First-principles data

According to r²SCAN+rVV10, trigonal Ba3Bi2 (P-3m1, No. 164) has a barium phonon band centre of 69 cm-1 and a bismuth phonon band centre of 63 cm-1. At the r²SCAN level, hexagonal ScZrP (P-62m, No. 189) shows a theoretical E_gap of 0.00 eV. At the r²SCAN level, orthorhombic Y2Zn5Sn (Cmcm, No. 63) shows a wavelength of the dip in R(λ) of 520 nm and a reflectance at the dip minimum of 49 %. At the HSE06 + SOC level, electrons in the conduction band of tetragonal CuMg14AlO16 (P4/mmm, No. 123) shows a peak relaxation-time-normalized power factor at 300 K of 2.5 ×10¹⁰ W/(m K² s), a peak relaxation-time-normalized power factor at 600 K of 6.9 ×10¹⁰ W/(m K² s) and a peak relaxation-time-normalized power factor at 900 K of 12 ×10¹⁰ W/(m K² s). At the r²SCAN level, Ba(SCN)Cl (P21/m) shows a ⟨V_Bader⟩(Ba) of 26.2 Å^3, a ⟨V_Bader⟩(C) of 11.3 Å^3, a ⟨V_Bader⟩(N) of 19.3 Å^3, a ⟨V_Bader⟩(S) of 28.5 Å^3 and a ⟨V_Bader⟩(Cl) of 32.1 Å^3. At the r²SCAN level, orthorhombic Ti3C (Immm, No. 71) shows a 450 nm reflectance of 45 %, a 550 nm reflectance of 47 %, a 633 nm reflectance of 48 % and a 650 nm reflectance of 48 %. According to PET-OMAD-S (machine-learned potential), rhombohedral Rb2InBiI6 (R3, No. 146) has a formation energy from the elements of -1.01 eV/atom. At the r²SCAN level, orthorhombic V3Mo2Ru (Cmmm, No. 65) shows an elastic constant C11 of 382 GPa, an elastic constant C12 of 220 GPa, an elastic constant C13 of 149 GPa, an elastic constant C22 of 388 GPa, an elastic constant C23 of 146 GPa and an elastic constant C33 of 458 GPa. At the r²SCAN+rVV10 level, hexagonal La2Tc2Br (P63/mmc, No. 194) shows an average interband contribution to Im(ε) in the 800–2500 nm range of 22. At the r²SCAN+rVV10 level, Pnma BaH2(100) on Pbam PbZrO3(100) shows a work of separation of 0.90 J/m2, a shortest interatomic distance across the interface of 2.11 Å and an interface dipole of 0.40 eV. At the r²SCAN level, tetragonal ordered Ag3In0.5Al0.5 (P4/mmm, No. 123) shows a bulk modulus B0 of 100 GPa. According to HSE, tetragonal ZrTaN (P4/nmm, No. 129) has a theoretical energy gap including spin-orbit interaction of 0.00 eV.